Simulation summary

Formula, Space group, expt., Method, Remark, Result
LiSr2Mg2ScN4, P21, -, r²SCAN, -, density 3.80 g/cm³; energy above competing phases 41 meV/atom; cohesive energy 4.19 eV/atom
Sr2YIrO6 (strontium yttrium iridium oxide), P21/c, -, r²SCAN, -, density 6.68 g/cm³
"amorphous In–Ge–Te (11 at.% In, 33 at.% Ge and 56 at.% Te)", -, -, r2SCAN+rVV10, a learned potential made the glass, density 5.61 g/cm³
manganosite (MnO), -, density 5.37 g/cm³ (296 K), r2SCAN+U, -, density 5.38 g/cm³; energy above competing phases -60 meV/atom
YbV4O8 (ytterbium vanadium oxide), P21/c, -, r²SCAN, -, density 6.04 g/cm³; energy above competing phases -13 meV/atom; cohesive energy 6.21 eV/atom
"amorphous Co–Cr–B (52 at.% Co, 20 at.% Cr and 28 at.% B)", -, -, r²SCAN, a learned potential made the glass, density 7.57 g/cm³
Co-Pd-Ga compound Co11PdGa24, I4/mmm, -, r²SCAN, -, density 7.53 g/cm³; energy above competing phases 21 meV/atom; cohesive energy 3.66 eV/atom; states at Fermi level 0.46 per eV per atom
Ga4PNSb2, Pmm2, -, r²SCAN, -, density 5.462 g/cm³; mean distance to the nearest neighbour 2.255 Å; lattice constant a 3.930 Å; lattice constant b 7.939 Å; lattice constant c 5.528 Å; mean distance from the N site to its 4 nearest neighbours 2.096 Å